Computed values

* Rb3EuSi2O7 (P6_3/mmc): r²SCAN average Bader volume per Rb atom 24.9 Å³, average Bader volume per Eu atom 15.1 Å³, average Bader volume per Si atom 2.8 Å³, average Bader volume per O atom 16.7 Å³
* LaY3Au4 (R-3m): r²SCAN average Bader volume per La atom 22.4 Å³, average Bader volume per Y atom 15.9 Å³, average Bader volume per Au atom 30.8 Å³
* Ca2Y3Sn4 (P2_1/c): r²SCAN average Bader volume per Ca atom 16.4 Å³, average Bader volume per Y atom 18.4 Å³, average Bader volume per Sn atom 44.3 Å³
* SrHfPt (P4/nmm): r²SCAN average Bader volume per Sr atom 22.8 Å³, average Bader volume per Hf atom 16.9 Å³, average Bader volume per Pt atom 41.8 Å³